Ca2SeTe (P6_3/mmc)
functional: r2SCAN+rVV10
total spin moment per formula unit: 0.00 μB

Mn5O8 (C2/m)
functional: LDA
remark: other calculations of this phase find no net moment
total spin moment: 1.00 μB per formula unit

CoRbTe3Ti (P2_1/m)
functional: r2SCAN+rVV10
net moment: 0.00 μB/formula unit

NiMnS2 (Cm)
functional: HSE06
total spin moment per formula unit: 0.00 μB

Bi7Na8O24Sb (R3)
functional: HSE06
magnetic moment per formula unit: 0.00 μB

ZrRu3B2 (P6/mmm)
functional: r2SCAN
remark: the magnetic order is undecided
magnetic moment: 0.00 μB/formula unit

monoclinic ytterbium oxide hydroxide
functional: r2SCAN
total magnetic moment per formula unit: 0.00 μB

Ni6P (Pmmn)
functional: PBE
net moment: 0.00 μB/formula unit

PrPt2ScZn (F222)
functional: r2SCAN
remark: another spin order may be lower
total magnetic moment per formula unit: 2.55 μB

BiInTi6 (Pm-3)
functional: PBE
magnetic moment: 1.2 μB per formula unit

COTm2 (C2/c)
functional: r2SCAN
remark: 4f moments left out
magnetic moment: 0.00 μB per formula unit

MnSe (manganese monoselenide) (Cmc2_1)
functional: GAM
magnetic moment: 0.00 μB/formula unit

Pb3Sc5 (P6_3/mcm)
functional: r2SCAN+rVV10
remark: the magnetic order is undecided
magnetic moment per formula unit: 0.42 μB

Ag6Co3Ni5Ru2 (P1)
functional: PBEsol
remark: another spin order may be lower
total magnetic moment: 8.5 μB per formula unit

Co3Fe (P-3m1)
functional: HSE06
remark: another spin order may be lower
net moment per formula unit: 8.17 μB

DyPbRh4 (F-43m)
functional: r2SCAN
remark: 4f moments left out
net magnetic moment: 0.00 μB per formula unit

Ba2FeMnO6 (P4/mmm)
functional: r2SCAN+rVV10
total magnetic moment per formula unit: 7.08 μB

D03 Fe3Ga (Fm-3m)
functional: WC
total spin moment: 5.91 μB per formula unit

O8Ti3W (Cmmm)
functional: HSEsol
remark: another spin order may be lower
total spin moment per formula unit: 2.00 μB

BiO2Tl (P2/c)
functional: HSE06
magnetic moment: 0.00 μB per formula unit

BaCo2N3Nb (I4/mmm)
functional: r2SCAN
remark: the magnetic order is undecided
magnetic moment: 3.40 μB/formula unit

CaFe3Mn3P4 (P-6m2)
functional: r2SCAN
net moment: 0.00 μB/formula unit

Gd2Os3B5 (C2)
functional: r2SCAN
remark: the magnetic order is undecided
total spin moment per formula unit: 0.00 μB

LiFe2P2 (P4mm)
functional: r2SCAN
magnetic moment: 0.00 μB/formula unit